Calculated properties

Task: estimate the r2SCAN with HSE06 band edges result for Ti vacancy in Ba4PtTi2O10 (Cmce).
Answer: E(3−/4−) - E_VBM 1.73 eV and E_CBM - E(3−/4−) 1.97 eV

Task: estimate the HSE06 result for a Cl-for-O substitution in orthorhombic strontium zinc oxide SrZn2O3 (Immm) (2c (0.5, 0.5, 0)).
Answer: E(1+/0) - E_VBM 2.97 eV and donor ionization energy (1+/0) 0.01 eV

Q: What does DD-RSH-CAM give for a N-for-O substitution in monoclinic copper indium tungsten oxide CuInW2O8 (C2/c) (8f lattice site located at 0.14, 0.05, 0.06)?
A: The acceptor ionization energy (0/1−) is 2.12 eV and the E_CBM - E(0/1−) is 0.39 eV.

Q: What does HSE06 give for a Sb-for-Ga substitution in non-crystalline O0.6Ga0.4 (site-averaged) (remark: this method failed its lab check; a learned potential made the glass; often metastable)?
A: The acceptor ionization energy (0/1−) is 4.63 eV and the E_CBM - E(0/1−) is -0.90 eV.

Task: estimate the r²SCAN result for a Ti-for-Al substitution adjacent to a C-for-Al substitution in alpha-alumina (R-3c) (remark: C_Al–Ti_Al(-3) has rearranged away from the named sites; C_Al–Ti_Al(-4) has rearranged away from the named sites; the host may rearrange around C_Al–Ti_Al(-4)).
Answer: E(3−/4−) - E_VBM 5.72 eV

Q: What does HSE06 give for N on O's site in Sr2TiO(PO4)2 (Cc) (site 4a at 0.38 0.13 0.29)?
A: The E(3+/2+) - E_VBM is 0.20 eV and the E_CBM - E(3+/2+) is 4.34 eV.

Q: What does HSE06 give for an oxygen divacancy in magnesium oxide (MgO)?
A: The E(1+/0) - E_VBM is 4.04 eV and the donor ionization energy (1+/0) is 2.50 eV.

Q: What does HSE06 give for a Gd-for-Cu substitution in monoclinic copper hafnium telluride Cu2HfTe3 (C2/m) (Wyckoff site 4i, x = 0.29, y = 0, z = 0.58) (remark: 4f levels left out)?
A: The E(2+/1+) - E_VBM is 0.32 eV, the E_CBM - E(2+/1+) is 0.23 eV, the E(1+/0) - E_VBM is 0.49 eV and the donor ionization energy (1+/0) is 0.06 eV.

Q: What does HSE06 give for O vacancy in La2As4O9 (P-1) (site 2i at 0.15 0.6 0.64) (remark: further charges may be stable)?
A: The E(2+/0) - E_VBM is 2.27 eV, the E_CBM - E(2+/0) is 2.39 eV, the acceptor ionization energy (0/1−) is 3.65 eV, the E_CBM - E(0/1−) is 1.01 eV, the E(1−/2−) - E_VBM is 3.74 eV and the E_CBM - E(1−/2−) is 0.92 eV.

Q: What does HSE06 give for Ag vacancy in AgZn2InS4 (I-42m)?
A: The acceptor ionization energy (0/1−) is 0.12 eV and the E_CBM - E(0/1−) is 2.06 eV.

Task: estimate the r2SCAN with HSE06 band edges result for Sc on Sr's site in SrSc2F8 (C2/m) (remark: further charges may be stable).
Answer: E(1+/0) - E_VBM 6.73 eV and donor ionization energy (1+/0) 1.37 eV

Task: estimate the r2SCAN+rVV10 with HSE06 band edges result for a F-for-O substitution in monoclinic C6H4CsNO3 (P21/c) (reduced coordinates (0.14, 0.49, 0.16), position 4e) (remark: further charges may be stable).
Answer: E(1+/0) - E_VBM 1.92 eV and donor ionization energy (1+/0) 1.86 eV

Q: What does DD-RSH-CAM give for an O vacancy defect in rhombohedral indium tungsten oxide In6WO12 (R-3) (18f lattice site located at 0.02, 0.18, 0.88) (remark: further charges may be stable)?
A: The E(2+/1+) - E_VBM is 3.96 eV, the E_CBM - E(2+/1+) is 0.73 eV, the E(1+/0) - E_VBM is 4.47 eV and the donor ionization energy (1+/0) is 0.22 eV.

Q: What does r2SCAN with HSE06 band edges give for an Al-for-Hf substitution in triclinic hafnium zirconium oxide Hf7ZrO16 (P1) (1a (0.53, 0.03, 0.56))?
A: The E(1+/1−) - E_VBM is 1.13 eV and the E_CBM - E(1+/1−) is 4.78 eV.

Q: What does r²SCAN give for a P vacancy defect in gallium phosphide (GaP) (remark: v_P can rearrange into a lower defect)?
A: The E(3+/1+) - E_VBM is -0.11 eV and the E(1+/1−) - E_VBM is 0.87 eV.

Q: What does r2SCAN with HSE06 band edges give for antisite Mg on the Ba sublattice in orthorhombic barium magnesium oxide BaMgO2 (Cmcm)?
A: The E(1+/0) - E_VBM is 0.71 eV and the donor ionization energy (1+/0) is 3.98 eV.

Task: estimate the HSE06 result for Mg on Li's site in beta-Li3PO4 (Pmn21) (site 2a at 0 0.16 0).
Answer: E(1+/0) - E_VBM 7.04 eV, donor ionization energy (1+/0) 0.97 eV, acceptor ionization energy (0/1−) 7.93 eV and E_CBM - E(0/1−) 0.08 eV

Q: What does HSE06 give for a N-for-Se substitution in triclinic indium selenide InSe3 (P1) (1a (0.98, 0.73, 0.35))?
A: The E(1+/0) - E_VBM is 0.30 eV, the donor ionization energy (1+/0) is 1.11 eV, the acceptor ionization energy (0/1−) is 0.80 eV and the E_CBM - E(0/1−) is 0.61 eV.

Task: estimate the DD-RSH-CAM result for a Zn-for-C substitution in 4H-silicon carbide (Wyck. 2b, frac. coords. 1/3 2/3 0.44) (remark: further charges may be stable).
Answer: E(1+/0) - E_VBM 1.88 eV, donor ionization energy (1+/0) 1.48 eV, acceptor ionization energy (0/1−) 2.50 eV, E_CBM - E(0/1−) 0.86 eV, E(1−/2−) - E_VBM 2.97 eV and E_CBM - E(1−/2−) 0.39 eV

Task: estimate the DD-RSH-CAM result for a Ca interstitial in orthorhombic strontium calcium germanide SrCa3Ge2 (Pmc21) (remark: further charges may be stable).
Answer: E(2+/1+) - E_VBM 0.73 eV, E_CBM - E(2+/1+) 0.03 eV, E(1+/0) - E_VBM 0.76 eV and donor ionization energy (1+/0) 0.00 eV

Q: What does r2SCAN with HSE06 band edges give for a N-for-S substitution in monoclinic Cu2MgSiSeS3 (Cm) (2a (0.89, 0, 0.73)) (remark: further charges may be stable)?
A: The acceptor ionization energy (0/1−) is 0.77 eV and the E_CBM - E(0/1−) is 1.91 eV.

Q: What does r2SCAN with HSE06 band edges give for H at an interstitial site in monoclinic Cu2CdSnSe2S2 (C2)?
A: The E(1+/0) - E_VBM is 0.85 eV and the donor ionization energy (1+/0) is 0.01 eV.

Task: estimate the DD-RSH-CAM result for antisite N on the Si sublattice in orthorhombic Ba5Si2N6 (P212121) (4a (0.19, 0.38, 0.15)).
Answer: E(1+/1−) - E_VBM 1.62 eV, E_CBM - E(1+/1−) 1.22 eV, E(1−/3−) - E_VBM 2.61 eV and E_CBM - E(1−/3−) 0.22 eV

Q: What does DD-RSH-CAM give for a Sn-for-As substitution in monoclinic rhodium diarsenide (RhAs2) (P21/c) (reduced coordinates (0.34, 0.63, 0.13), position 4e)?
A: The acceptor ionization energy (0/1−) is 0.00 eV and the E_CBM - E(0/1−) is 0.50 eV.

Task: estimate the r2SCAN with HSE06 band edges result for a Si-for-P substitution in tetragonal BaGe2P2 (P42mc).
Answer: acceptor ionization energy (0/1−) 0.56 eV and E_CBM - E(0/1−) 0.70 eV

Q: What does r²SCAN give for Cu at an interstitial site adjacent to a S-for-O substitution in m-hafnium oxide (remark: S_O–Cu_i(+6) may not be converged; a level of S_O–Cu_i may be missing)?
A: The E(6+/4+) - E_VBM is 0.25 eV.

Task: estimate the HSE06 result for Sb vacancy in monoclinic NaSbS2 (C2/c) (remark: further charges may be stable).
Answer: E(1+/3−) - E_VBM 0.53 eV and E_CBM - E(1+/3−) 1.05 eV

Task: estimate the HSE06 result for a Si vacancy defect in tetragonal Ag2BeSiSe4 (I-4).
Answer: E(2+/1+) - E_VBM 0.69 eV, E_CBM - E(2+/1+) 1.75 eV, E(1+/0) - E_VBM 0.70 eV, donor ionization energy (1+/0) 1.74 eV, E(3−/4−) - E_VBM 2.37 eV and E_CBM - E(3−/4−) 0.07 eV

Task: estimate the r2SCAN with HSE06 band edges result for a F-for-O substitution in M'-yttrium tantalate (at (x, y, z) = (0.25, 0.08, 0.6), Wyckoff 4g) (remark: further charges may be stable).
Answer: E(1+/0) - E_VBM 4.45 eV and donor ionization energy (1+/0) 1.22 eV

Task: estimate the HSE06 result for a C-for-Sb substitution in indium antimonide (InSb).
Answer: acceptor ionization energy (0/1−) 0.02 eV and E_CBM - E(0/1−) 0.35 eV

Q: What does DD-RSH-CAM give for a Li-for-Mg substitution in trigonal magnesium mercury selenide MgHgSe2 (P3m1)?
A: The E(1+/0) - E_VBM is 0.02 eV, the donor ionization energy (1+/0) is 1.61 eV, the acceptor ionization energy (0/1−) is 0.06 eV and the E_CBM - E(0/1−) is 1.56 eV.

Task: estimate the HSE06 result for a N interstitial in non-crystalline Si0.4N0.4O0.2 (site-averaged) (remark: this method failed its lab check in oxides; a learned potential made the glass).
Answer: E(1+/0) - E_VBM 1.17 eV, donor ionization energy (1+/0) 3.52 eV, acceptor ionization energy (0/1−) 1.50 eV, E_CBM - E(0/1−) 3.19 eV, E(1−/2−) - E_VBM 3.36 eV and E_CBM - E(1−/2−) 1.32 eV